Calculated properties

[r²SCAN] MgMnBO₄ [#37]: total magnetic moment = 0.00 μB/formula unit
[r2SCAN+U] Cu₃Nb₇O₁₉ [#176]: magnetic moment = 0.00 μB/formula unit
[r²SCAN] wurtzite MgO [#186]: net magnetic moment = 0.00 μB per formula unit
[r2SCAN+U] ThV₂O₇ [#194]: total spin moment per formula unit = 0.00 μB
[HSEsol] Pb₄CuSe₄Cl [#156]: magnetic moment = 0.00 μB/formula unit
[optB88-vdW] CaC2-type CeC₂: total spin moment = 0.00 μB per formula unit
[GGA-PBE] Ag3AsS3 [R3c]: total magnetic moment = 0.00 μB per formula unit
[r2SCAN+rVV10] Ba₂MnPuS₅ [#36]: total magnetic moment per formula unit = 0.00 μB
[r2SCAN+rVV10] Mo₃GeAs₄ [#118]: magnetic moment per formula unit = 0.00 μB
[PBE+U] Rb6MnFeO5 [Cm] (remark: another spin order may be lower): total spin moment per formula unit = 1.00 μB
[GGA-PBE] LaGd₃O₆ [#6] (remark: another spin order may be lower): net moment per formula unit = 21.0 μB
[r²SCAN] Ti6In2O [C2/m]: magnetic moment per formula unit = 0.00 μB
[r²SCAN] LiAuS [Fddd]: net moment = 0.00 μB/formula unit
[r2SCAN+rVV10] ZrBrCl [#186]: magnetic moment = 0.00 μB per formula unit
[r2SCAN+rVV10] SrIn₂P₂ [#194]: net moment = 0.00 μB per formula unit
[GGA-PBEsol] ZrTi₂Co₆P₆ [#69] (remark: doubtful: it relaxed to a cell whose proportions differ from the given one's by over 8%; another spin order may be lower): magnetic moment per formula unit = 2.77 μB
[PBE+U] CrTaO₄ [#109] (remark: other calculations of this phase find no net moment): net moment per formula unit = 3.0 μB
[GGA-PBEsol] Sc5Ru3 [P63/mcm]: magnetic moment = 0.00 μB/formula unit
[r²SCAN] Tb₂Ni₃B₆ [#65] (remark: 4f moments left out; the magnetic order is undecided): net magnetic moment = 0.57 μB/formula unit
[optB88-vdW] Al2TeSe2 [Cmc21]: net magnetic moment per formula unit = 0.00 μB
[r2SCAN+rVV10] Hg3AsS4Cl [P63mc]: magnetic moment per formula unit = 0.00 μB
[LDA] RbPt₄Pb [#65]: magnetic moment = 0.00 μB per formula unit
[r2SCAN+rVV10] Cu2PSe3 [Imm2]: net moment = 0.00 μB per formula unit
[r²SCAN] CuMo₆S₈ [#1]: total spin moment per formula unit = 0.00 μB
[r2SCAN+rVV10] Cr₂RuS₅ [#9] (remark: the magnetic order is undecided): net moment per formula unit = 6.0 μB
[r²SCAN] HgAl2O4 [C2/m]: total spin moment = 0.00 μB per formula unit
[r2SCAN+U+rVV10] K₂MoOCl₅ [#62]: total spin moment = 0.00 μB per formula unit
[r²SCAN] CuBe3GaTe5 [P1]: total spin moment per formula unit = 0.00 μB
[GGA-PBE] LaNi4B [P6/mmm]: net magnetic moment per formula unit = 0.00 μB
[r²SCAN] In₂AsP [#115]: total magnetic moment = 0.00 μB/formula unit
[r²SCAN] BiCuSn₄Te₆ [#173]: net moment per formula unit = 0.00 μB
[r²SCAN] CrNi₃B₄ [#26]: total magnetic moment = 0.99 μB per formula unit